Computed values

SnICl in P2$_{1}$/m was studied in rev-vdW-DF2, where its conventional cell volume (6 atoms) equals 191.2 Å³.

Cu$_{2}$GaAlO$_{4}$ in P$\bar{3}$m1 was studied in revTPSS, where its unit cell volume equals 84.22 Å³, its number of formula units Z equals 1 and its volume per atom equals 10.53 Å³.

Within r2SCAN meta-GGA, ZrSnTe in P4/nmm is found to have a unit cell volume of 147.4 Å³ and a number of atoms in the cell of 6.

ordered Na$_{0.5}$Li$_{0.5}$VSe$_{2}$ in P2/m was studied in MACE-MPA-0 (machine-learned potential), where its unit cell volume equals 163.5 Å³ and its number of atoms in the cell equals 8.

AuPd4In in P3m1 was studied in r2SCAN+SOC, where its cell volume equals 98.25 Å³ and its number of atoms in the cell equals 6.

beta-MnB was studied in DFT-LDA, where its unit-cell volume equals 62.40 Å³ and its number of formula units Z equals 4.

Within PET-OMat-S (machine-learned potential), CdHgSe2 in P3m1 is found to have a cell volume (4 atoms) of 121.5 Å³.

Within r2SCAN meta-GGA, Ru$_{4}$B$_{5}$ in P6$_{3}$/mmc is found to have a volume of the unit cell of 173.7 Å³ and a number of formula units Z of 2.

Within r2SCAN meta-GGA, AcBeGe in P$\bar{6}$m2 is found to have a conventional cell volume of 68.40 Å³ and a number of atoms in the cell of 3.

Within r2SCAN meta-GGA, AlOCl in Pmmn is found to have a unit cell volume of 92.16 Å³, a number of atoms in the cell of 6 and a volume per atom of 15.36 Å³.

Within SevenNet-l3i5 (machine-learned potential), Sn$_{2}$TiSiO$_{8}$ in Immm is found to have a unit-cell volume of 262.4 Å³, a number of formula units Z of 2 and a volume per atom of 10.93 Å³.

MoSCl in P$\bar{1}$ was studied in rev-vdW-DF2, where its unit cell volume (12 atoms) equals 232.8 Å³ and its volume per atom equals 19.40 Å³.

ZrGeO$_{4}$ in I4$_{1}$/amd was studied in GGA-PBEsol, where its unit cell volume equals 282.9 Å³, its number of atoms in the cell equals 24 and its volume per atom equals 11.79 Å³.

Within r2SCAN+D3(BJ), IrPS$_{3}$Se in C2/m is found to have a unit cell volume of 496.3 Å³, a number of atoms in the cell of 24 and a volume per atom of 20.68 Å³.

fluorite-type ScH2 in Fm-3m was studied in r2SCAN+rVV10, where its unit cell volume equals 107.4 Å³ and its number of formula units Z equals 4.

Within rigid-ion Morse (force field), SrCaTi2O6 in P4mm (remark: doubtful) is found to have a cell volume V (10 atoms) of 117.3 Å³.

Bi3SbGe2O10 in P1 was studied in MACE-MPA-0 (machine-learned potential), where its unit cell volume equals 245.3 Å³ and its number of atoms in the cell equals 16.

Within GGA-PBEsol, Co$_{3}$Pd$_{4}$Ni$_{3}$ in Cm is found to have a unit cell volume (20 atoms) of 245.2 Å³.

Rb$_{4}$Pd$_{3}$Ni$_{3}$S$_{8}$ in C2 was studied in r2SCAN+rVV10, where its conventional cell volume equals 824.5 Å³ and its number of formula units Z equals 2.

Within optB88-vdW, Ni$_{3}$Pd$_{3}$Sn$_{2}$ in Pmm2 is found to have a unit cell volume of 119.8 Å³ and a number of formula units Z of 1.

GaHf4N3 in P63/mmc was studied in r2SCAN meta-GGA, where its conventional cell volume (16 atoms) equals 215.4 Å³.

Within HSEsol, Mg3Pd4Pb2 in P-3m1 is found to have a unit cell volume of 157.6 Å³, a number of formula units Z of 1 and a volume per atom of 17.51 Å³.

Co$_{10}$AgPd$_{3}$ in Pm was studied in GGA-PBE, where its volume of the conventional unit cell equals 175.5 Å³ and its number of atoms in the cell equals 14.

Ta$_{2}$Co$_{3}$Cu in R$\bar{3}$m was studied in HSEsol (remark: doubtful: the cells may be in different spin or electronic states, so their differences needn't come from the stated change), where its unit cell volume (hexagonal axes, 18 atoms) equals 220.8 Å³ and its volume per atom equals 12.26 Å³.